Simulation summary

Within HSE06 with independent particles, Hg3BeSe4 in I-42m is found to have a HSE06 high-frequency dielectric constant in the independent-particle approximation of 7.79 and a linear absorption coefficient at a wavelength of 193 nm from HSE06 hybrid-functional bands of 100.46 per μm.